WCrS6 (space group P4/mmm) by DFT-PBEsol => unit-cell volume (8 atoms) 188.6 Å³, volume per atom 23.58 Å³
Ba4Pd3Ge (space group Pmm2) by DFT (r2SCAN) => unit-cell volume (Z = 1) 254.2 Å³, volume per atom 31.77 Å³
MgMn6P4 (space group P-6m2) by DFT-PBE => unit-cell volume 135.2 Å³, number of formula units Z 1, volume per atom 12.29 Å³
Cs2Te (space group Pnma) by DFT-PBEsol => unit-cell volume 605.1 Å³, number of atoms in the cell 12
Ba2TiSnO6 (space group Pmm2) by hybrid DFT (HSE06) => unit-cell volume (10 atoms) 134.5 Å³, volume per atom 13.45 Å³
Pb (space group Fm-3m) by DFT-PBEsol => unit-cell volume 120.4 Å³, number of atoms in the cell 4
BiGaO₄ (space group Cmmm) by r2SCAN+rVV10 => unit-cell volume (12 atoms) 141.6 Å³
Mn3Al2Te6 (space group P-31c) by DFT (r2SCAN) => unit-cell volume 628.1 Å³, number of atoms in the cell 22
Ga₂InP₂As (space group I4̄m2) by GFN1-xTB (tight binding) => unit-cell volume (Z = 2) 283.7 Å³
Tl₂MgSiS₄ (space group I4̄2m) by SCAN+rVV10 => unit-cell volume 377.0 Å³, number of formula units Z 2
Cu₂CsCl₃ (space group Cmcm) by DFT-PBEsol => unit-cell volume (24 atoms) 612.4 Å³
CrCo4Rh2Pd (space group P-4m2) by PET-OMat-S (machine-learned potential) => unit-cell volume 98.91 Å³, number of formula units Z 1
VSrO₃ (space group I4/mcm) by r2SCAN+U => unit-cell volume (Z = 4) 229.8 Å³
Cu₂AuAsS₄ (space group P4̄2m) by DFT-PBE => unit-cell volume 161.5 Å³, number of formula units Z 1
C12H8O4 (space group P-1) by r2SCAN+rVV10 => unit-cell volume (24 atoms) 217.4 Å³, volume per atom 9.060 Å³
AlFeRuTa (space group F4̄3m) by DFT (r2SCAN) => unit-cell volume (16 atoms) 218.5 Å³, volume per atom 13.66 Å³